DFT results

Al2 Ga2 N3 P1 (P3m1) by r²SCAN → volume of the unit cell (Z = 1) 102.1 Å³